Simulation summary

Calculations on ScPt$_{2}$Sn$_{2}$ (No. 11) with DFT-r2SCAN (remark: metallic, and in good metals electrons carry most of the heat) yield a K/μ of 3.64, a longitudinal elastic wave velocity (v$_{l}$) of 3.57 km s⁻¹, a sound velocity v$_{T}$ (shear mode) of 1.60 km s⁻¹, an average speed of sound of 1.81 km s⁻¹, a Debye temperature of 196 K and a κ$_{ph}$,min of 0.50 W m⁻¹ K⁻¹.

With DFT-r2SCAN, we obtain for Sc$_{2}$MnRh$_{3}$ (No. 65) a single-crystal elastic constant C44 of 71.9 GPa, a single-crystal elastic constant C55 of 73.0 GPa and a single-crystal elastic constant C66 of 72.5 GPa.

With PET-MAD-S 1.6 (machine-learned potential), we obtain for ordered HgS$_{0.75}$Te$_{0.25}$ (No. 31) a volume per atom of 28.2 Å3/atom.

Calculations on GeAtBr (P3m1) with r2SCAN+rVV10 yield a m*$_{DOS}$ (electrons) of 0.30 m_e, a CB effective density of states at 300 K of 4.1e+18 cm⁻³, an energy separation between the two lowest conduction bands of 0.91 eV, a m$_{h}$ of 1.2 m_e, a density of states effective mass of holes of 5.2 m_e and an effective DOS N$_{v}$ (T = 300 K) of 2.9e+20 cm⁻³.